Calculated properties

Sr2CaO3 in P-3m1, #164, vacant Sr site (Va_Sr) | HSE06 | charge-state transition level (-/2-) referenced to the VBM 0.80 eV | charge-state transition level (-/2-) under the CBM 4.07 eV
LiNb3O8 in Cmcm, #63, substitutional Cl on the O site (Cl_O), site 4c at 0 0.92 0.25 | HSE06 (remark: further charges may be stable) | charge-state transition level (+/0) referenced to the VBM 4.08 eV | charge-state transition level (+/0) under the CBM 0.07 eV
Pb2Ti3O8 in C2/m, #12, substitutional Cr on the Ti site (Cr_Ti), site 4h at 0 0.26 0.5 | HSE06 | charge-state transition level (+/0) referenced to the VBM 0.02 eV | charge-state transition level (+/0) under the CBM 2.79 eV | charge-state transition level (0/-) referenced to the VBM 0.51 eV | charge-state transition level (0/-) under the CBM 2.31 eV
wurtzite AlN in P63mc, #186, Ga–vacancy defect pair (Ga_Al–Va_Al) | PBE0 (remark: Ga_Al–v_Al can rearrange into a lower defect) | charge-state transition level (+/0) referenced to the VBM 1.42 eV | charge-state transition level (0/-) referenced to the VBM 2.36 eV | charge-state transition level (-/2-) referenced to the VBM 2.79 eV | charge-state transition level (2-/3-) referenced to the VBM 3.24 eV
cubic GaSb, substitutional Si on the Ga site (Si_Ga) | HSE06 (remark: further charges may be stable) | charge-state transition level (+/0) referenced to the VBM 0.87 eV | charge-state transition level (+/0) under the CBM 0.00 eV
HfZrO4 in Pc, #7, Mg–Sc defect pair (Mg_Hf–Sc_Hf), an ordered alloy | r²SCAN | charge-state transition level (-/3-) referenced to the VBM 0.81 eV
BeTe in F-43m, Te vacancy | DD-RSH-CAM (remark: further charges may be stable) | charge-state transition level (2+/+) referenced to the VBM 1.39 eV | charge-state transition level (2+/+) under the CBM 1.55 eV | charge-state transition level (+/0) referenced to the VBM 1.63 eV | charge-state transition level (+/0) under the CBM 1.31 eV | charge-state transition level (0/2-) referenced to the VBM 2.33 eV | charge-state transition level (0/2-) under the CBM 0.61 eV
Rb2NaAl6F21 in C2, #5, substitutional Si on the Al site (Si_Al), site 4c at 0.19 0.22 0.31 | HSE06 (remark: By its imaginary polar vibration the perfect crystal would distort at 0 K, and these numbers are for the undistorted form) | charge-state transition level (+/-) referenced to the VBM 7.95 eV | charge-state transition level (+/-) under the CBM 1.61 eV
BaZr2F10 in C2/c, #15, vacant F site (Va_F), site 8f at 0.15 0.21 0.07 | HSE06 | charge-state transition level (+/0) referenced to the VBM 7.46 eV | charge-state transition level (+/0) under the CBM 0.83 eV | charge-state transition level (0/-) referenced to the VBM 7.76 eV | charge-state transition level (0/-) under the CBM 0.54 eV
CrVO4-type InPO4 in Cmcm, Mg on In's site | HSE06 (remark: further charges may be stable) | charge-state transition level (0/-) referenced to the VBM 0.64 eV | charge-state transition level (0/-) under the CBM 3.83 eV
CaSc2S4 in Pnma, #62, interstitial H atom (H_i) | DD-RSH-CAM | charge-state transition level (+/-) referenced to the VBM 2.11 eV | charge-state transition level (+/-) under the CBM 0.56 eV
CuZn2AlS4 in I-42m, #121, vacant Cu site (Va_Cu) | r2SCAN with HSE06 band edges | charge-state transition level (0/-) referenced to the VBM 0.18 eV | charge-state transition level (0/-) under the CBM 2.90 eV
wurtzite GaN in P63mc, Li on Ga's site next to Zn on Ga's site | HSE06 | charge-state transition level (-/2-) referenced to the VBM 1.03 eV | charge-state transition level (-/2-) under the CBM 2.17 eV | charge-state transition level (2-/3-) referenced to the VBM 2.01 eV | charge-state transition level (2-/3-) under the CBM 1.19 eV
chalcopyrite AgInTe2, interstitial H atom (H_i) | HSE06 (remark: further charges may be stable) | charge-state transition level (+/-) referenced to the VBM 0.88 eV | charge-state transition level (+/-) under the CBM 0.11 eV
NdMoO4Br in P-1, Zr on Nd's site, site 2i at 0.1 0.36 0.23 | DD-RSH-CAM (remark: further charges may be stable; 4f levels left out) | charge-state transition level (+/0) referenced to the VBM 2.80 eV | charge-state transition level (+/0) under the CBM 1.51 eV
Y2S3 in Pnma, Tm on Y's site, site 4c at 0.01 0.25 0.19 | r2SCAN with HSE06 band edges (remark: 4f levels left out) | charge-state transition level (+/0) referenced to the VBM 0.03 eV | charge-state transition level (+/0) under the CBM 1.42 eV
ZrF4 in P21/c, #14, interstitial Zr (Zr_i) | r2SCAN with HSE06 band edges (remark: further charges may be stable) | charge-state transition level (4+/2+) referenced to the VBM 5.68 eV | charge-state transition level (4+/2+) under the CBM 2.16 eV
MgCd3S4 in P-43m, #215, antisite S on the Cd sublattice (S_Cd) | r2SCAN+rVV10 with HSE06 band edges | charge-state transition level (-/2-) referenced to the VBM 2.23 eV | charge-state transition level (-/2-) under the CBM 0.47 eV
MgNH in P6/m, #175, substitutional Sc on the Mg site (Sc_Mg), site 6j at 0.07 0.43 0 | HSE06 | charge-state transition level (+/0) referenced to the VBM 3.39 eV | charge-state transition level (+/0) under the CBM 0.12 eV
CdZn4Te4S in Imm2, #44, substitutional Ce on the Cd site (Ce_Cd) | r2SCAN+rVV10 with HSE06 band edges (remark: further charges may be stable) | charge-state transition level (+/0) referenced to the VBM 1.79 eV | charge-state transition level (+/0) under the CBM 0.23 eV
BiSc(BO3)2 in R-3, #148, substitutional Sn on the Bi site (Sn_Bi) | HSE06 | charge-state transition level (+/-) referenced to the VBM 2.69 eV | charge-state transition level (+/-) under the CBM 2.44 eV
cubic antiperovskite Ca3GeO, substitutional La on the Ca site (La_Ca) | r2SCAN with HSE06 band edges (remark: further charges may be stable) | charge-state transition level (+/0) referenced to the VBM 0.48 eV | charge-state transition level (+/0) under the CBM 0.00 eV
a-Ta28.57O71.43, interstitial C atom (C_i), mean over sites | r²SCAN (remark: the same calculation in HSE06 failed its lab check; a learned potential made the glass) | charge-state transition level (4+/3+) referenced to the VBM 3.19 eV | charge-state transition level (3+/2+) referenced to the VBM 1.22 eV | charge-state transition level (2+/+) referenced to the VBM 3.13 eV | charge-state transition level (+/0) referenced to the VBM 2.93 eV | charge-state transition level (0/-) referenced to the VBM 3.00 eV | charge-state transition level (-/2-) referenced to the VBM 3.00 eV
Ba3P6O6N8 in P-3, #147, antisite O on the N sublattice (O_N), site 6g at 0.02 0.33 0.4 | r2SCAN with HSE06 band edges | charge-state transition level (+/-) referenced to the VBM 3.41 eV | charge-state transition level (+/-) under the CBM 2.62 eV
changchengite (BiIrS), substitutional As on the S site (As_S) | r2SCAN with HSE06 band edges | charge-state transition level (0/-) referenced to the VBM 0.03 eV | charge-state transition level (0/-) under the CBM 1.38 eV
beta-NaFeO2-type LiInSe2, substitutional N on the Se site (N_Se), site 4a at 0.08 0.63 0.38 | HSE06 | charge-state transition level (3+/0) referenced to the VBM 0.34 eV | charge-state transition level (3+/0) under the CBM 2.31 eV | charge-state transition level (0/-) referenced to the VBM 0.86 eV | charge-state transition level (0/-) under the CBM 1.80 eV
Be5Te3Se2 in I-4m2, #119, vacant Be site (Va_Be), site 2a at 0 0 0 | r2SCAN with HSE06 band edges (remark: further charges may be stable) | charge-state transition level (-/2-) referenced to the VBM 0.76 eV | charge-state transition level (-/2-) under the CBM 1.90 eV
BaMg(CO3)2 in R-3c, interstitial H | HSE06 (remark: further charges may be stable) | charge-state transition level (+/-) referenced to the VBM 3.24 eV | charge-state transition level (+/-) under the CBM 3.03 eV
AlGeP in P3m1, Se on P's site, site 1b at 1/3 2/3 0.08 | DD-RSH-CAM (remark: further charges may be stable) | charge-state transition level (+/0) referenced to the VBM 1.28 eV | charge-state transition level (+/0) under the CBM 0.04 eV
MgZnO2 in Pmc21, Li on Zn's site | HSE06 (remark: further charges may be stable) | charge-state transition level (+/0) referenced to the VBM 0.31 eV | charge-state transition level (+/0) under the CBM 3.55 eV | charge-state transition level (0/-) referenced to the VBM 0.73 eV | charge-state transition level (0/-) under the CBM 3.12 eV
CdZnSe2 in P3m1, #156, vacant Se site (Va_Se), site 1b at 1/3 2/3 0.85 | DD-RSH-CAM (remark: further charges may be stable) | charge-state transition level (2+/0) referenced to the VBM 0.86 eV | charge-state transition level (2+/0) under the CBM 1.45 eV
CaGa2Se4 in I422, #97, antisite Se on the Ga sublattice (Se_Ga) | r2SCAN+rVV10 with HSE06 band edges (remark: further charges may be stable) | charge-state transition level (-/3-) referenced to the VBM 1.90 eV | charge-state transition level (-/3-) under the CBM 0.73 eV